Simulation summary

In2 Ni3 Pd3 Sb2 [No. 25] was studied in LDA, where its cell volume V (Z = 1) equals 166.9 Å³ and its volume per atom equals 16.69 Å³.